Simulation summary

Mg5SSe4 [I4/mmm] was studied in DFT (r2SCAN), where its unit-cell volume (20 atoms) equals 396.6 Å³.
Within r2SCAN+U+rVV10, Fe9(OH)27·5H2O [P1] is found to have a unit-cell volume of 650.5 Å³ and a number of formula units Z of 1.
Within MACE-MPA-0 (machine-learned potential), Ag2ClBr [Fmm2] is found to have a unit-cell volume of 1072 Å³, a number of formula units Z of 8 and a volume per atom of 33.50 Å³.
Within DFT (LDA), ScGaN2 [P4/nmm] is found to have a unit-cell volume (8 atoms) of 81.05 Å³.
Within DFT (r2SCAN), CsReO2Cl4 [P21/c] is found to have a unit-cell volume (Z = 4) of 845.8 Å³.
Li2Ba2CeO5 [C2/m] was studied in DFT (r2SCAN), where its unit-cell volume equals 301.0 Å³ and its number of formula units Z equals 2.
LuScMn4C4 [F222] was studied in DFT (PBEsol), where its unit-cell volume (40 atoms) equals 425.8 Å³ and its volume per atom equals 10.64 Å³.
Within DFT (r2SCAN), RhIrPt [I4mm] is found to have a unit-cell volume (18 atoms) of 259.7 Å³.
Within B3LYP, buetschliite (K2Ca(CO3)2) is found to have a unit-cell volume (hexagonal axes, Z = 3) of 473.2 Å³.
Ge9C [Cm] was studied in DFT (r2SCAN), where its unit-cell volume (Z = 2) equals 406.2 Å³ and its volume per atom equals 20.31 Å³.
Within DFT (r2SCAN), CuMgNi3O5 [C2/m] is found to have a unit-cell volume of 368.0 Å³ and a number of atoms in the cell of 40.
Ta2ZrMoP4 [P3m1] was studied in hybrid DFT (HSE06), where its unit-cell volume (Z = 1) equals 126.9 Å³.
Within DFT (r2SCAN), ScAlN2 [P-4m2] is found to have a unit-cell volume of 49.58 Å³ and a number of atoms in the cell of 4.
W3TaSe6Te2 [P-6m2] was studied in rev-vdW-DF2, where its unit-cell volume (Z = 1) equals 264.1 Å³ and its volume per atom equals 22.01 Å³.
Within DFT (LDA), cesium hexafluorostannate(IV) (Cs2SnF6) [P-3m1] is found to have a unit-cell volume (9 atoms) of 156.4 Å³ and a volume per atom of 17.38 Å³.
Within PET-OMAD-S (machine-learned potential), RbO3I [R3m] is found to have a unit-cell volume (hexagonal axes, Z = 3) of 267.1 Å³ and a volume per atom of 17.81 Å³.
RbNaCu2Te2 [P-3m1] was studied in DFT (r2SCAN), where its unit-cell volume equals 163.4 Å³, its number of atoms in the cell equals 6 and its volume per atom equals 27.23 Å³.
Within DFT (PBEsol), Pt2Ni2CuRu3 [Fmmm] is found to have a unit-cell volume of 412.6 Å³ and a number of atoms in the cell of 32.
Rb2LiZrOF5 [I4mm] was studied in optPBE-vdW, where its unit-cell volume (20 atoms) equals 315.0 Å³ and its volume per atom equals 15.75 Å³.
Within DFT (PBE), SrPt [Cmcm] is found to have a unit-cell volume (8 atoms) of 216.3 Å³ and a volume per atom of 27.04 Å³.
AgAuSn2Sb2 [P-4m2] was studied in DFT (PBEsol), where its unit-cell volume equals 152.8 Å³ and its number of formula units Z equals 1.
Pb2Sn2S3Se [R-3m] was studied in DFT (r2SCAN), where its unit-cell volume (hexagonal axes) equals 630.5 Å³, its number of atoms in the cell equals 24 and its volume per atom equals 26.27 Å³.
Li2ZnSb [F-43m] was studied in DFT (r2SCAN), where its unit-cell volume equals 300.3 Å³, its number of formula units Z equals 4 and its volume per atom equals 18.77 Å³.
yttrium hypocarbide electride [R-3m] was studied in AM05, where its unit-cell volume (hexagonal axes) equals 201.1 Å³, its number of formula units Z equals 3 and its volume per atom equals 22.35 Å³.